cubic ScCo₂Sn (space group No. 221) was studied in SOGGA (remark: doubtful: it includes the strain energy of another functional's geometry), where its configurational energy (Fm3̄m ordering taken as zero) equals 153.4 meV atom⁻¹.